Computed values

PET-OMAD-S (machine-learned potential) run on PtPd2Y3Li3Si3 (Cm), Cm-ordered finished: speed of sound (shear waves, polycrystal) = 2.080 km/s, Debye temperature Θ_D from the average sound velocity = 275.0 K
r2SCAN+rVV10 shifted to the HSE06 gap run on Tl2UO2(TeO3)2 (P21/c) finished: refractive index n (λ → ∞) = 2.11, electronic part of the relative permittivity (ε_el) = 4.44, n at 589 nm = 2.18, optical birefringence (λ → ∞) = 0.059, birefringence Δn at 589 nm = 0.068, Abbe coefficient = 22